Q: What does DFT-r2SCAN give for Y3ZnAl3Ge2 (P-62m)?
A: The elastic constant (C11) is 137 GPa, the elastic constant (C12) is 60.7 GPa, the elastic constant (C13) is 54.7 GPa, the elastic constant (C33) is 159 GPa and the elastic constant (C44) is 72.6 GPa.

Task: estimate the DFT-r2SCAN result for Mg₄NiGa (I4/mcm, tetragonal).
Answer: volume 18.7 Å³/atom

Q: What does DFT-r2SCAN give for AgTa₇S₁₄ (P6₃/m, hexagonal)?
A: The largest atomic moment is 0.28 μB, the magnetisation is 0.00 T, the size of the spin polarisation at Fermi level is 0.00 % and the lead of parallel spins over the best other order is -8 meV per magnetic atom.

Task: estimate the SevenNet-l3i5 (machine-learned potential) result for TiCo₂In (Fm3̄m, cubic).
Answer: energy of formation -0.30 eV/atom

Q: What does mBEEF give for HgGaAlSeTe₃ (P1, triclinic)?
A: The hole mass (harmonic mean over directions) is 0.345 m_e.

Task: estimate the DFT-r2SCAN result for Pd8Si2Sb (C2/m).
Answer: plasma frequency 4.96 eV, rms Fermi velocity 6.00 ×10⁵ m/s, resistivity times mean free path 13.0 ×10⁻¹⁶ Ω m², lowest plasma frequency 4.16 eV, highest plasma frequency 5.35 eV and resistivity times mean free path along best axis 11.4 ×10⁻¹⁶ Ω m²

Q: What does DFT-r2SCAN give for AlB2-type ZrB₂?
A: The compliances at 0 K (S11 + S12) is 1.81 1/TPa, the compliances at 0 K (S13) is -0.49 1/TPa and the compliances at 0 K (S33) is 2.58 1/TPa.

Task: estimate the DFT-r2SCAN result for the (0 1 0) surface plane of Co₅Si (Pmmn, orthorhombic) (outermost layer 2 Co, subsurface 2 Co).
Answer: work function 4.59 eV

Q: What does DFT-r2SCAN give for Sc3Au4Zn2 (C2/m)?
A: The width of hyperbolic range is 0.00 eV and the mean interband ε2 from 800 to 2500 nm is 38.

Q: What does r²SCAN+rVV10 give for Sc₅Te₆ (C2/m, monoclinic)?
A: The density is 5.57 g/cm³, the energy above competing phases is 29 meV/atom, the cohesive energy is 4.70 eV/atom and the states at Fermi level is 0.58 per eV per atom.

Q: What does DFT-r2SCAN give for Y₃GaTe₆ (Cmc2₁, orthorhombic)?
A: The shear modulus is 21 GPa and the Young's modulus is 54 GPa.

Task: estimate the DFT-r2SCAN result for Ti₅TaAl₂ (Pbam, orthorhombic).
Answer: elastic constant (C11) 234 GPa, elastic constant (C12) 18.0 GPa, elastic constant (C13) 102 GPa, elastic constant (C22) 240 GPa, elastic constant (C23) 106 GPa and elastic constant (C33) 169 GPa